Calculated properties

Task: estimate the PBEsol result for NbCoAs (space group Pnma).
Answer: cell volume V 163.3 Å³ and number of atoms in the cell 12

Task: estimate the PBE result for La2MnH7 (space group R-3m).
Answer: cell volume V (hexagonal axes, Z = 3) 437.1 Å³

Q: What does PET-OMat-S (machine-learned potential) give for Zr$_2$TiTaSi$_4$ (space group Pmm2)?
A: The cell volume V (8 atoms) is 135.5 Å³.

Q: What does PBEsol give for MgYRh2Si2 (space group P-3m1)?
A: The cell volume V (Z = 1) is 98.56 Å³.

Task: estimate the PBEsol result for RhIr$_8$ (space group I4/mmm).
Answer: cell volume V (Z = 2) 252.3 Å³

Q: What does PBE give for MnNbAs2 (space group P-3m1)?
A: The cell volume V is 67.51 Å³ and the number of formula units Z is 1.

Task: estimate the r2SCAN+U result for NiAlTaO$_6$ (space group P-31m).
Answer: cell volume V 171.5 Å³ and number of atoms in the cell 18

Q: What does r2SCAN+rVV10 give for TlSc2InTe4 (space group R-3m)?
A: The cell volume V (hexagonal axes, 24 atoms) is 735.4 Å³.

Q: What does PET-OMat-S (machine-learned potential) give for NbMoN$_2$ (space group P3m1)?
A: The cell volume V (Z = 1) is 50.88 Å³.

Task: estimate the PBEsol result for Sc$_4$PtAg$_3$ (space group P4/mmm).
Answer: cell volume V 150.4 Å³, number of atoms in the cell 8 and volume per atom 18.79 Å³

Task: estimate the PBEsol result for VCr$_7$ (space group P4/mmm).
Answer: cell volume V (8 atoms) 90.60 Å³

Q: What does r2SCAN+rVV10 give for C$_4$H$_{12}$N$_{12}$Na$_2$O$_6$ (space group C2/m)?
A: The cell volume V (72 atoms) is 670.3 Å³.

Task: estimate the r2SCAN+rVV10 result for NiBBi (space group Pc).
Answer: cell volume V 1205 Å³ and number of formula units Z 24

Task: estimate the PET-OMATPES (a learned potential that was trained on r2SCAN), at its own relaxed structure and not DFT's result for alpha-germanium selenide.
Answer: cell volume V 196.6 Å³ and number of formula units Z 4

Task: estimate the PET-MAD-S 1.6 (machine-learned potential) result for MoSiC$_2$ (space group P3m1).
Answer: cell volume V 46.39 Å³ and number of formula units Z 1

Q: What does r2SCAN give for Co2ZrPb (space group Fm-3m)?
A: The cell volume V (16 atoms) is 256.0 Å³.